La3Ag9Au2 [Immm, #71] / DFT (r2SCAN) / interband ε2 (0.5 eV) 95 / interband ε2 (0.75 eV) 51 / interband ε2 (1 eV) 32 / interband ε2 (1.25 eV) 26 / interband ε2 (1.5 eV) 20 / interband ε2 (2 eV) 12
Sn4SbAsSe2 [P2/m] / r²SCAN+rVV10 / interband ε2 (3 eV) 18 / interband ε2 (5 eV) 3.3
Mg5Au4Zn [P4/mmm] / DFT (r2SCAN) / interband ε2 (3 eV) 2.7 / interband ε2 (5 eV) 2.7
La2Au4GeBi [P-3m1, #164] / DFT (r2SCAN) / interband ε2 (0.5 eV) 67 / interband ε2 (0.75 eV) 44 / interband ε2 (1 eV) 25 / interband ε2 (1.25 eV) 27 / interband ε2 (1.5 eV) 21 / interband ε2 (2 eV) 16
Nb3Rh2Pt3 [Pmmm, #47] / DFT (r2SCAN) / interband ε2 (0.5 eV) 53 / interband ε2 (0.75 eV) 45 / interband ε2 (1 eV) 42 / interband ε2 (1.25 eV) 44 / interband ε2 (1.5 eV) 49 / interband ε2 (2 eV) 40
LaTi2Al20 [Fd-3m, #227] / DFT (r2SCAN) / interband ε2 (3 eV) 16 / interband ε2 (5 eV) 8.3
Sr2Zn3Ga4Sn [P-4m2] / DFT (r2SCAN) / interband ε2 (0.5 eV) 44 / interband ε2 (0.75 eV) 25 / interband ε2 (1 eV) 19 / interband ε2 (1.25 eV) 20 / interband ε2 (1.5 eV) 23 / interband ε2 (2 eV) 25
CrRuPt2 [P4/mmm] / DFT (r2SCAN) / interband ε2 (0.5 eV) 98 / interband ε2 (0.75 eV) 64 / interband ε2 (1 eV) 46 / interband ε2 (1.25 eV) 42 / interband ε2 (1.5 eV) 36 / interband ε2 (2 eV) 31
BaAg6Si2 [P4/mmm, #123] / DFT (r2SCAN) / interband ε2 (3 eV) 7.9 / interband ε2 (5 eV) 4.9
LiAcSi [P63/mmc, #194] / DFT (r2SCAN) / interband ε2 (3 eV) 9.8 / interband ε2 (5 eV) 6.7
Ca3Pd4Ge4 [I-43m, #217] / DFT (r2SCAN) / interband ε2 (3 eV) 9.4 / interband ε2 (5 eV) 5.4
SrRhSn2 [Cmcm, #63] / DFT (r2SCAN) / interband ε2 (0.5 eV) 40 / interband ε2 (0.75 eV) 27 / interband ε2 (1 eV) 27 / interband ε2 (1.25 eV) 18 / interband ε2 (1.5 eV) 13 / interband ε2 (2 eV) 9.6
HfTiN [Cmmm, #65] / DFT (r2SCAN) / interband ε2 (3 eV) 12 / interband ε2 (5 eV) 6.7
SrGaSn [P63/mmc, #194] / DFT (r2SCAN) / interband ε2 (0.5 eV) 2.9 / interband ε2 (0.75 eV) 4.6 / interband ε2 (1 eV) 8.1 / interband ε2 (1.25 eV) 21 / interband ε2 (1.5 eV) 27 / interband ε2 (2 eV) 22
ScGa2 [Cmmm] / DFT (r2SCAN) / interband ε2 (0.5 eV) 55 / interband ε2 (0.75 eV) 50 / interband ε2 (1 eV) 44 / interband ε2 (1.25 eV) 33 / interband ε2 (1.5 eV) 27 / interband ε2 (2 eV) 28
NdCu2Ge2 [I4/mmm, #139] / DFT (r2SCAN) / interband ε2 (3 eV) 13 / interband ε2 (5 eV) 9.8
MgZr2In5 [Pbam, #55] / DFT (r2SCAN) / interband ε2 (3 eV) 15 / interband ε2 (5 eV) 12
Pd5Pt3 [R-3m] / DFT (r2SCAN) / interband ε2 (3 eV) 10 / interband ε2 (5 eV) 4.2
Nb2V3Mo3 [Immm, #71] / DFT (r2SCAN) / interband ε2 (0.5 eV) 108 / interband ε2 (0.75 eV) 53 / interband ε2 (1 eV) 39 / interband ε2 (1.25 eV) 33 / interband ε2 (1.5 eV) 33 / interband ε2 (2 eV) 29
Sn3Se3S [Cmcm, #63] / r²SCAN+rVV10 / interband ε2 (0.5 eV) 37 / interband ε2 (0.75 eV) 11 / interband ε2 (1 eV) 6.7 / interband ε2 (1.25 eV) 7.6 / interband ε2 (1.5 eV) 5.0 / interband ε2 (2 eV) 13
Sr2NiZn [R3m] / r²SCAN+rVV10 / interband ε2 (3 eV) 4.3 / interband ε2 (5 eV) 1.3
Cu5Au6Al [P2/m, #10] / DFT (r2SCAN) / interband ε2 (3 eV) 7.7 / interband ε2 (5 eV) 5.0
SrCu2Zn5 [Immm, #71] / DFT (r2SCAN) / interband ε2 (3 eV) 4.7 / interband ε2 (5 eV) 3.5
ZrPd15Bi4 [P4/mmm] / DFT (r2SCAN) / interband ε2 (3 eV) 13 / interband ε2 (5 eV) 7.5